* cubic MgGaSn (space group F-43m): PBEsol magnetic moment 0.00 μB per formula unit
* rutile SnO2 (space group P42/mnm): r2SCAN magnetic moment 0.00 μB per formula unit
* La2MnVS6 (space group P21/c): r2SCAN magnetic moment 6.0 μB per formula unit
* monoclinic Ga$_2$S$_3$ (gallium sesquisulfide) (space group P2$_1$/c): r2SCAN+D4 magnetic moment 0.00 μB per formula unit
* Cd5(SH)S4Cl (space group Pmn21): HSE06+D3 magnetic moment 0.00 μB per formula unit
* monoclinic V$_2$WSe$_6$ (space group C2/m): r2SCAN+rVV10 magnetic moment 0.00 μB per formula unit
* monoclinic NaSnO(AsO$_4$) (space group C2/c): PBE magnetic moment 0.00 μB per formula unit
* monoclinic Tb$_2$BeS$_4$ (space group Pm): r2SCAN+rVV10 (remark: 4f moments left out) magnetic moment 0.00 μB per formula unit
* tetragonal ZrTi$_2$Nb$_6$ (space group I4/mmm): PBE magnetic moment 0.00 μB per formula unit
* orthorhombic CsMnPdF$_5$ (space group Imma): r2SCAN magnetic moment 0.00 μB per formula unit
* Na2Ti6O13 (space group C2/m): HSE06 magnetic moment 0.00 μB per formula unit
* MoReO6 (space group Fm-3m): r2SCAN+U magnetic moment 0.00 μB per formula unit
* triclinic HfSn(BO$_3$)$_2$ (space group P-1): r2SCAN magnetic moment 0.00 μB per formula unit
* monoclinic LiZnBO$_3$ (space group Cc): r2SCANh magnetic moment 0.00 μB per formula unit
* orthorhombic KMnPO$_4$·H$_2$O (space group Pmn2$_1$): r2SCAN+U+rVV10 magnetic moment 0.00 μB per formula unit
* orthorhombic HfZr$_2$Ir$_3$Sb$_3$ (space group Imm2): r2SCAN magnetic moment 0.00 μB per formula unit
* tetragonal Cr$_2$NbO$_6$ (space group P-42$_1$m): r2SCAN+U (remark: the magnetic order is undecided) magnetic moment 5.00 μB per formula unit
* monoclinic Ba$_5$Ru$_2$O$_9$(O$_2$) (space group C2/c): r2SCAN magnetic moment 0.00 μB per formula unit
* MoIn26P27 (space group F-43m): r2SCAN+rVV10 magnetic moment 3.00 μB per formula unit
* monoclinic PbBeF$_4$ (lead tetrafluoroberyllate) (space group P2$_1$/m): r2SCAN+rVV10 magnetic moment 0.00 μB per formula unit
* MoNiP (space group Pnma): PBE magnetic moment 0.00 μB per formula unit
* CdCl2-type cobalt dichloride: PBE+U (remark: other calculations of this phase find no net moment) magnetic moment 3.0 μB per formula unit
* rhombohedral CsHf$_2$Te$_3$Se (space group R-3m): r2SCAN+rVV10 magnetic moment 0.00 μB per formula unit
* monoclinic Sc$_2$SiO$_5$ (scandium monosilicate) (space group C2/c): HSE06 magnetic moment 0.00 μB per formula unit
* orthorhombic ThMnAlGe (space group Cmcm): r2SCAN magnetic moment 0.00 μB per formula unit
* cubic TaPtCoZn (space group F-43m): HSE06 (remark: not the ground state) magnetic moment 2.00 μB per formula unit
* CuGaCl4 (space group I-4): HSE06 magnetic moment 0.00 μB per formula unit
* monoclinic HgAuBr$_3$ (space group Cc): r2SCAN+rVV10 magnetic moment 0.00 μB per formula unit
* ZnVF6 (space group R-3m): r2SCAN-L (remark: another spin order may be lower) magnetic moment 1.00 μB per formula unit
* orthorhombic BaRh$_2$Se$_4$ (space group Pmmn): r2SCAN+rVV10 magnetic moment 0.00 μB per formula unit
* tetragonal AgCoSe$_2$ (space group I-42d): HSE06 (remark: another spin order may be lower) magnetic moment 1.00 μB per formula unit
* orthorhombic Fe$_3$Co$_9$Si$_4$ (space group Cmmm): r2SCAN magnetic moment 21.00 μB per formula unit